- (HCl)2(Cl2) [Cm]: r²SCAN+rVV10 volume of the conventional unit cell (Z = 2) 258.4 Å³
- tetragonal HfZr3O8 [No. 111]: vdW-DF volume of the conventional unit cell 142.9 Å³, number of formula units Z 1, volume per atom 11.91 Å³
- monoclinic Zn2HfO4 [No. 12]: r²SCAN volume of the conventional unit cell 178.1 Å³, number of formula units Z 2
- monoclinic Sc2Si2Se7 [No. 12]: SCAN+rVV10 volume of the conventional unit cell (Z = 2) 567.7 Å³
- tetragonal Pb2SnSSe2 [No. 139]: r²SCAN volume of the conventional unit cell 336.3 Å³, number of formula units Z 2
- Cs2MoI3Br3 [P-3m1]: PBEsol volume of the conventional unit cell 663.2 Å³, number of atoms in the cell 18
- cubic MgNi2Al [No. 225]: r²SCAN volume of the conventional unit cell (Z = 4) 200.7 Å³
- tetradymite-type Bi2Te2Se [R-3m]: HSE06+D3(BJ) volume of the conventional unit cell (hexagonal axes, Z = 3) 458.4 Å³
- tetragonal Ta8InTe [No. 84]: r²SCAN+rVV10 volume of the conventional unit cell (Z = 4) 730.4 Å³
- NiAs-type ScTe [No. 194]: PET-OMAD-S (machine-learned potential) volume of the conventional unit cell (4 atoms) 98.17 Å³
- trigonal K3Bi2PS6 [No. 164]: PBE volume of the conventional unit cell 310.5 Å³, number of atoms in the cell 12, volume per atom 25.88 Å³
- wurtz-stannite Cu2CdSiSe4: r²SCAN volume of the conventional unit cell 358.6 Å³, number of formula units Z 2